crystal  symmetry  theory  result
Föppl-structure lithium peroxide  -  DFT-PBE  unit cell volume (8 atoms) 66.68 Å³; volume per atom 8.335 Å³
CdLu3N  Pm-3m, #221  MACE-MPA-0 (machine-learned potential)  unit cell volume (Z = 1) 103.4 Å³